Calculations on alpha-NiS (P63/mmc) with r²SCAN0 yield a unit-cell volume of 59.12 Å³ and a number of formula units Z of 2.

With MACE-MPA-0 (machine-learned potential), we obtain for α-silver antimony sulfide (C2/c) a volume of the conventional unit cell (32 atoms) of 791.1 Å³ and a volume per atom of 24.72 Å³.

With r²SCAN+rVV10, we obtain for RhTeCl (P3̄m1) a unit cell volume of 139.8 Å³ and a number of atoms in the cell of 6.

With r²SCAN+rVV10, we obtain for Mg3TeF4 (P-4m2) a volume of the unit cell of 136.5 Å³, a number of formula units Z of 1 and a volume per atom of 17.06 Å³.